Crystal  Symmetry  Case  Method  Remark  Transition level (−/+) above Ev [eV]  Transition level (−/+) below Ec [eV]
matlockite-type SrClF  P4/nmm  interstitial Cl  r2SCAN with HSE06 band edges  further charges may be stable  2.56  4.81